Computed values

compound, symmetry, method, result
Ag6MgF8, R-3, r²SCAN, linear pressure coefficient of Eg -2.7 meV/GPa; calculated band-gap deformation potential dE_g/d ln V 0.21 eV; calculated rate of change of the minimum vertical gap with the natural logarithm of volume 0.52 eV; bulk modulus under hydrostatic loading 78.1 GPa
Cu2GaAlO4 (copper gallium aluminum oxide), P-3m1, r²SCAN, linear pressure coefficient of Eg 23.8 meV/GPa; calculated band-gap deformation potential dE_g/d ln V -4.13 eV; calculated rate of change of the minimum vertical gap with the natural logarithm of volume -5.19 eV; bulk modulus under hydrostatic loading 173 GPa
SnSbBS4, P21, r2SCAN+rVV10, linear pressure coefficient of Eg -176 meV/GPa; calculated band-gap deformation potential dE_g/d ln V 3.35 eV; calculated rate of change of the minimum vertical gap with the natural logarithm of volume 3.02 eV; bulk modulus under hydrostatic loading 19.0 GPa
ferroelectric Al3F19Pb5, -, r²SCAN, linear pressure coefficient of Eg -11.7 meV/GPa; calculated band-gap deformation potential dE_g/d ln V 0.47 eV; calculated rate of change of the minimum vertical gap with the natural logarithm of volume 0.61 eV; bulk modulus under hydrostatic loading 40.3 GPa
NNiOSc, P4/mmm, r²SCAN, linear pressure coefficient of Eg 0.6 meV/GPa; calculated band-gap deformation potential dE_g/d ln V -0.12 eV; calculated rate of change of the minimum vertical gap with the natural logarithm of volume -0.12 eV; volume scaling exponent of the magnetic moment 0.17; bulk modulus under hydrostatic loading 210 GPa
PtGeF6, C2/m, r2SCAN+rVV10, linear pressure coefficient of Eg 3.8 meV/GPa; calculated band-gap deformation potential dE_g/d ln V -0.13 eV; calculated rate of change of the minimum vertical gap with the natural logarithm of volume -0.33 eV; bulk modulus under hydrostatic loading 33.3 GPa
C6H12Cl4N2O2Sn, P-1, r2SCAN+rVV10, linear pressure coefficient of Eg -38.8 meV/GPa; calculated band-gap deformation potential dE_g/d ln V 0.42 eV; calculated rate of change of the minimum vertical gap with the natural logarithm of volume 0.19 eV; bulk modulus under hydrostatic loading 10.8 GPa
BaGaSb (barium gallium antimonide), P3m1, r2SCAN+rVV10, linear pressure coefficient of Eg -13.5 meV/GPa; calculated band-gap deformation potential dE_g/d ln V 0.54 eV; calculated rate of change of the minimum vertical gap with the natural logarithm of volume 0.66 eV; bulk modulus under hydrostatic loading 39.6 GPa
YNbPt2Sn2, Pmn21, r²SCAN, linear pressure coefficient of Eg 0.7 meV/GPa; calculated band-gap deformation potential dE_g/d ln V -0.09 eV; calculated rate of change of the minimum vertical gap with the natural logarithm of volume -0.67 eV; bulk modulus under hydrostatic loading 131 GPa
2H-lanthanum dibromide, P6_3/mmc, r2SCAN+rVV10, linear pressure coefficient of Eg -41.1 meV/GPa; calculated band-gap deformation potential dE_g/d ln V 0.80 eV; calculated rate of change of the minimum vertical gap with the natural logarithm of volume 0.16 eV; volume scaling exponent of the magnetic moment 0.02; bulk modulus under hydrostatic loading 19.5 GPa
Ag6ZnF8 (silver zinc fluoride), R-3, r²SCAN, linear pressure coefficient of Eg -14.5 meV/GPa; calculated band-gap deformation potential dE_g/d ln V 1.12 eV; calculated rate of change of the minimum vertical gap with the natural logarithm of volume 1.06 eV; bulk modulus under hydrostatic loading 77.3 GPa
CuWO3F2, P21/m, r²SCAN, linear pressure coefficient of Eg -41.6 meV/GPa; calculated band-gap deformation potential dE_g/d ln V 3.09 eV; calculated rate of change of the minimum vertical gap with the natural logarithm of volume 3.11 eV; volume scaling exponent of the magnetic moment 0.08; bulk modulus under hydrostatic loading 74.3 GPa